DFT results

AuVO2 (R-3m, rhombohedral) was studied in PET-OMAD-S (machine-learned potential), where its unit cell volume (hexagonal axes, Z = 3) equals 158.2 Å³ and its volume per atom equals 13.18 Å³.
Cu2SnTe3 (Cmc2_1, orthorhombic) was studied in DFT-r2SCAN, where its cell volume V equals 689.6 Å³, its number of formula units Z equals 4 and its volume per atom equals 28.73 Å³.
Within DFT-r2SCAN, CuAgCdSnS2Te2 (C2) is found to have a cell volume of 433.7 Å³, a number of atoms in the cell of 16 and a volume per atom of 27.11 Å³.
Within DFT-r2SCAN, SrRu2SiBi2 (P1) is found to have a volume of the conventional unit cell (Z = 12) of 1734 Å³ and a volume per atom of 24.08 Å³.